{"compound": "In2RuO5", "space_group": "Pnma", "method": "r²SCAN", "unit cell volume (Z = 4) [Å³]": 397.8}
{"compound": "In3Te2Se2", "space_group": "R-3m", "method": "r2SCAN+rVV10", "cell volume (hexagonal axes) [Å³]": 591.6, "number of formula units Z": 3}